- Fe3 Mn1 O5 [Cmcm]: r2SCAN+U+rVV10 cell volume V 365.0 Å³, number of atoms in the cell 36
- Ba1 Ca1 Mg1 O6 Te1 [F-43m]: GGA-PBEsol conventional cell volume 504.3 Å³, number of formula units Z 4
- Hf1 O6 Pb1 Sr1 Ti1 [F-43m]: r²SCAN unit cell volume (Z = 4) 518.4 Å³
- Mg2LaAu2Ga2 [R-3m]: r²SCAN unit cell volume (hexagonal axes, Z = 3) 448.4 Å³, volume per atom 21.35 Å³
- Ag1 Sc1 Sn1 [P-6m2]: MACE-MPA-0 (machine-learned potential) unit cell volume 64.29 Å³, number of atoms in the cell 3, volume per atom 21.43 Å³
- Ba2 Na2 O3 [R-3m]: r2SCAN+rVV10 volume of the unit cell (hexagonal axes, 21 atoms) 375.3 Å³
- Nb1 W3 [Immm]: vdW-DF2 cell volume (Z = 2) 139.7 Å³
- Al1 Cu1 Mg1 [I4mm]: SCAN unit-cell volume (6 atoms) 92.84 Å³, volume per atom 15.47 Å³
- Ag6 Se1 Te2 [C2/c]: r2SCAN+rVV10 cell volume 808.2 Å³, number of formula units Z 4
- Cu2 Ti3 Zn1 [P4/mmm]: r²SCAN unit cell volume (Z = 1) 88.44 Å³, volume per atom 14.74 Å³
- Cu4 In3 La1 O8 [R-3m]: PET-OMAD-S (machine-learned potential) unit cell volume (hexagonal axes) 702.5 Å³, number of formula units Z 3
- HfWMo2Se8 [C2]: rVV10 volume of the conventional unit cell 535.4 Å³, number of atoms in the cell 24
- As1 B1 Cs1 Nb1 O6 [Pna2<sub>1</sub>]: r²SCAN unit cell volume 625.6 Å³, number of atoms in the cell 40
- Cu2 Mg3 Se5 [R-3m]: MACE-MPA-0 (machine-learned potential) conventional cell volume (hexagonal axes) 585.7 Å³, number of formula units Z 3, volume per atom 19.52 Å³
- Ba4 Cd2 H2 Pd11 [R-3m]: r²SCAN unit-cell volume (hexagonal axes) 1137 Å³, number of atoms in the cell 57
- S [Cmcm]: r2SCAN+D3(BJ) unit cell volume (8 atoms) 189.9 Å³, volume per atom 23.73 Å³
- Fr2RaSrBi2 [Pmc21]: r2SCAN+rVV10 cell volume (Z = 2) 594.7 Å³
- O1 S8 W3 [Cmmm]: r²SCAN unit-cell volume 631.5 Å³, number of atoms in the cell 24, volume per atom 26.31 Å³
- Br1 C2 Cs1 N2 Pd1 [I4/mmm]: optPBE-vdW unit-cell volume 709.5 Å³, number of formula units Z 4
- I1 Ir1 La1 [P-3m1]: r2SCAN+rVV10 cell volume V (Z = 2) 190.6 Å³
- HfTa2Ti3N6 [P-6m2]: r²SCAN unit cell volume 122.6 Å³, number of formula units Z 1
- SnSiO4 [I-4]: GGA-PBEsol volume of the unit cell 213.5 Å³, number of formula units Z 2
- Ba3 O8 Sb2 [R-3m]: HSE06 unit cell volume (hexagonal axes, 39 atoms) 687.6 Å³
- Cd1 Hg3 Se4 [Pm-3m]: SevenNet-0 (machine-learned potential) unit cell volume 196.9 Å³, number of formula units Z 1